Simulation summary

Formula  Symmetry  Method  Remark  Result
D022 NbAl3  -  DFT-LDA  -  cell volume 122.1 Å³; number of atoms in the cell 8
Ag2Pb3Se4  R-3m  r2SCAN+rVV10  -  cell volume (hexagonal axes, Z = 6) 1419 Å³
WO2Cl2  Fmm2  r2SCAN+D4  -  cell volume (20 atoms) 418.2 Å³
LaZr2Ge  Cmcm  r2SCAN meta-GGA  -  cell volume 405.6 Å³; number of formula units Z 4; volume per atom 25.35 Å³
Ru2RhAl3  P4/mmm  MS-PBEl  -  cell volume 79.83 Å³; number of formula units Z 1
Sc3GaAl2N6  Amm2  r2SCAN meta-GGA  -  cell volume (Z = 2) 284.8 Å³
BaSm2WON4  I4/mcm  r2SCAN meta-GGA  -  cell volume (Z = 4) 554.0 Å³
In3Ga2As2Sb3  R3m  PET-OMAD-S (machine-learned potential)  -  cell volume (hexagonal axes, 30 atoms) 893.1 Å³
In3GaAl4Sb8  Pm  DFT (PBEsol)  -  cell volume 498.0 Å³; number of atoms in the cell 16
2H-WSSe  P6_3mc  GFN1-xTB (tight binding)  -  cell volume 106.6 Å³; number of atoms in the cell 6
V2MoRe  F-43m  DFT (PBEsol)  -  cell volume 222.2 Å³; number of formula units Z 4; volume per atom 13.89 Å³
CoMn  Pm-3m  MACE-MPA-0 (machine-learned potential)  -  cell volume 23.76 Å³; number of formula units Z 1; volume per atom 11.88 Å³
Pb3ZnSe2Te2  R-3m  SevenNet-0 (machine-learned potential)  -  cell volume (hexagonal axes, 24 atoms) 703.6 Å³
Cr2NiSb3  R32  r2SCAN meta-GGA  -  cell volume (hexagonal axes, Z = 6) 708.1 Å³
AsNS2F6  C2/m  rev-vdW-DF2  -  cell volume (20 atoms) 311.2 Å³
Zr3Al3C5  P63/mmc  DFT (PBEsol)  -  cell volume (22 atoms) 264.3 Å³; volume per atom 12.02 Å³
C10H10ClCrNO3  P-1  r2SCAN+rVV10  -  cell volume (Z = 2) 549.1 Å³; volume per atom 10.56 Å³
rhombohedral MoB2  -  r2SCAN+rVV10  -  cell volume (hexagonal axes, Z = 6) 163.4 Å³; volume per atom 9.080 Å³
Ta2PtCu3  R-3m  r2SCAN meta-GGA  -  cell volume (hexagonal axes, Z = 3) 254.6 Å³
Al4PAs3  Pmm2  DFT (PBEsol)  -  cell volume 178.2 Å³; number of formula units Z 1
TiMn4Al3  R-3m  r2SCAN meta-GGA  -  cell volume (hexagonal axes) 341.3 Å³; number of formula units Z 3
BiTaO5  P-1  r2SCAN meta-GGA  -  cell volume (Z = 2) 177.7 Å³
YZrIr2Al  I-4m2  AM05  -  cell volume 194.3 Å³; number of formula units Z 2; volume per atom 19.43 Å³
In2AsN  P-4m2  DFT (PBEsol)  -  cell volume 84.59 Å³; number of formula units Z 1; volume per atom 21.15 Å³
CaPd2Ge2  I4/mmm  DFT (PBEsol)  -  cell volume 184.2 Å³; number of formula units Z 2
Hg2GeSiAs4  I-4  DFT (PBEsol)  -  cell volume (16 atoms) 391.5 Å³
Sn2O3H2  R-3  r2SCAN+D3(BJ)  doubtful: the cells may differ in a second way, such as a distortion that only some of them made, so their differences needn't come from the stated change  cell volume (hexagonal axes) 1089 Å³; number of atoms in the cell 84; volume per atom 12.96 Å³
monteponite (CdO)  -  DFT (PBE)  -  cell volume 108.0 Å³; number of atoms in the cell 8
LaIn2  Imma  r2SCAN meta-GGA  -  cell volume (Z = 4) 341.4 Å³
La7B  P2_1/c  r2SCAN meta-GGA  -  cell volume (64 atoms) 2158 Å³
B2NSb  P3m1  DFT-LDA  -  cell volume 46.33 Å³; number of formula units Z 1
MgGe2  P6/mmm  HSE06 hybrid DFT  doubtful: it relaxed to a cell whose proportions differ from the given one's by over 8%  cell volume 56.39 Å³; number of atoms in the cell 3